Within r2SCAN, CrPd3H in Pm-3m is found to have a formation energy relative to the convex hull of 0.0 meV/atom, a cohesive energy of the solid of 3.77 eV atom⁻¹, a Fermi-level density of states of 0.58 per eV per atom, an unrenormalised electronic heat capacity coefficient of 6.85 mJ/(mol K²) and a volumetric mass density of 9.96 g/cm3. Within r2SCAN, Co$_4$MnSc in F-43m is found to have a formation energy relative to the convex hull of 0.0 meV/atom, a cohesive energy of the solid of 4.60 eV atom⁻¹, a Fermi-level density of states of 1.05 per eV per atom, an unrenormalised electronic heat capacity coefficient of 14.76 mJ/(mol K²) and a volumetric mass density of 7.15 g/cm3. Sn$_3$In$_3$Y$_{10}$ in P-62m was studied in r2SCAN, where its formation energy relative to the convex hull equals 0.0 meV/atom, its cohesive energy of the solid equals 4.35 eV atom⁻¹, its Fermi-level density of states equals 0.42 per eV per atom, its unrenormalised electronic heat capacity coefficient equals 15.7 mJ/(mol K²), its volumetric mass density equals 5.66 g/cm3 and its SOC-corrected formation energy equals -0.714 eV atom⁻¹. AlMgCa in Amm2 was studied in r2SCAN, where its formation energy relative to the convex hull equals 26 meV/atom, its cohesive energy of the solid equals 2.68 eV atom⁻¹, its Fermi-level density of states equals 0.49 per eV per atom, its unrenormalised electronic heat capacity coefficient equals 3.45 mJ/(mol K²) and its volumetric mass density equals 2.08 g/cm3. Within r²SCAN+U, IrCoF6 in R-3 is found to have a molar heat capacity at constant volume at 50 K of 31.2 J/(mol K), a molar heat capacity at constant volume at 100 K of 78.4 J/(mol K), a molar heat capacity at constant volume at 200 K of 136.8 J/(mol K), a molar heat capacity at constant volume at 298 K of 163.2 J/(mol K), a molar heat capacity at constant volume at 600 K of 188.8 J/(mol K) and a molar heat capacity at constant volume at 1000 K of 195.2 J/(mol K). Cu$_5$Ge$_2$ in Cmcm was studied in r2SCAN, where its formation energy relative to the convex hull equals 73 meV/atom, its cohesive energy of the solid equals 3.82 eV atom⁻¹, its Fermi-level density of states equals 0.34 per eV per atom, its unrenormalised electronic heat capacity coefficient equals 5.53 mJ/(mol K²) and its volumetric mass density equals 8.29 g/cm3. Within r2SCAN, Mn$_2$La$_2$Ge$_2$N in C2/m is found to have a formation energy relative to the convex hull of 0.0 meV/atom, a cohesive energy of the solid of 4.75 eV atom⁻¹, a Fermi-level density of states of 0.23 per eV per atom, an unrenormalised electronic heat capacity coefficient of 3.85 mJ/(mol K²) and a volumetric mass density of 6.62 g/cm3. CuCaAs$_2$ in Pnma was studied in r2SCAN, where its formation energy relative to the convex hull equals 28 meV/atom, its cohesive energy of the solid equals 3.61 eV atom⁻¹, its Fermi-level density of states equals 0.50 per eV per atom, its unrenormalised electronic heat capacity coefficient equals 4.72 mJ/(mol K²) and its volumetric mass density equals 5.28 g/cm3. Within PBEsol+DMFT, Ni$_2$Co$_3$Ba in P6/mmm is found to have a γ$_{el}$ of 184.38 mJ/(mol K²). ordered Mg$_{0.8}$Cd$_{0.2}$Te in P3m1 was studied in r²SCAN+rVV10, where its molar heat capacity at constant volume at 50 K equals 20.4 J/(mol K), its molar heat capacity at constant volume at 100 K equals 33.8 J/(mol K), its molar heat capacity at constant volume at 200 K equals 44.2 J/(mol K), its molar heat capacity at constant volume at 298 K equals 47.2 J/(mol K), its molar heat capacity at constant volume at 600 K equals 49.2 J/(mol K) and its molar heat capacity at constant volume at 1000 K equals 49.6 J/(mol K). TaAg$_3$Se$_2$Te$_2$ in Cmm2 was studied in r2SCAN, where its lowest optical-branch frequency at the BZ center (negative for an imaginary mode) equals 35.09 cm^-1, its coefficient of linear expansion at room temperature averaged over the three principal axes equals 14.90 ppm/K, its Grüneisen parameter at room temperature equals 0.755, its C$_p$(300 K) equals 194.72 J/(mol K) and its entropy (298.15 K) equals 353.52 J/(mol K). Within r2SCAN, CuNiAs$_6$ in C2/m is found to have a formation energy relative to the convex hull of 44 meV/atom, a cohesive energy of the solid of 3.29 eV atom⁻¹, a Fermi-level density of states of 0.48 per eV per atom, an unrenormalised electronic heat capacity coefficient of 9.04 mJ/(mol K²) and a volumetric mass density of 6.29 g/cm3.